crystal, symmetry, system, method, κL along c at 300 K (r2SCAN-BTE) [W/(m K)], measured
Mg3Sb2, I-42d, temperature: 300, r²SCAN, 3.80, "Mg3Sb2 (P-3m1): thermal conductivity 1.4 W/(m K) (300 K, lattice part, p-type, approximate)"